At the TM level, Cu3PSe4 (P-43m) shows a unit cell volume of 161.5 Å³, a number of atoms in the cell of 8 and a volume per atom of 20.19 Å³. According to PBE, AuCu3-type MgPd3 has a unit-cell volume (4 atoms) of 62.52 Å³.